Task: estimate the HSE06 + spin-orbit coupling result for LaTe2 (Pma2).
Answer: intrinsic a-axis conductivity normalised by the relaxation time τ at 300 K 18 ×10¹⁸ per Ω m s, intrinsic a-axis conductivity normalised by the relaxation time τ at 600 K 38 ×10¹⁸ per Ω m s, intrinsic a-axis conductivity normalised by the relaxation time τ at 900 K 60 ×10¹⁸ per Ω m s, intrinsic b-axis conductivity per unit relaxation time (σb/τ) at T = 300 K 10 ×10¹⁸ per Ω m s, intrinsic b-axis conductivity per unit relaxation time (σb/τ) at T = 600 K 22 ×10¹⁸ per Ω m s and intrinsic b-axis conductivity per unit relaxation time (σb/τ) at T = 900 K 39 ×10¹⁸ per Ω m s

Q: What does DFT-r2SCAN give for Ho3WB7 (Cmcm)?
A: The N(EF) is 0.12 per eV per atom.

Task: estimate the DFT-r2SCAN result for Sr2Pt4Zn3Ge (P-4m2).
Answer: n(Ge 4p) per atom summed over filled states 3.1 and mean energy of the filled germanium 4p states measured from the Fermi level -3.69 eV

Q: What does r2SCAN+U give for CaNiO3 (I4/mcm)?
A: The spin polarisation at the Fermi level is 100 %.

Task: estimate the DFT-PBEsol result for BaCuSi2 (Cmcm).
Answer: E_f -0.33 eV/atom

Q: What does WC give for cubic GaAs?
A: The calculated direct band gap is 0.364 eV.
In experiments on GaAs (F-43m), the band gap is 1.4 eV (cubic, 298 K).

Q: What does r2SCAN+rVV10 give for elpasolite Cs2KScCl6 (Fm-3m)?
A: The energy above the ground-state hull is 0.0 meV per atom, the energy of cohesion is 3.94 eV/atom and the volumetric mass density is 2.96 g/cm3.

Q: What does r2SCAN+rVV10 give for germanium monosulfide monolayer contacted by ruthenium dioxide (110) (remark: the sheet didn't stay whole)?
A: The unrelaxed separation energy per unit area is 1.831 J m⁻², the interlayer distance is 1.607 angstrom, the contact work function is 5.475 eV and the ΔE_vac on adding the sheet is -0.766 eV.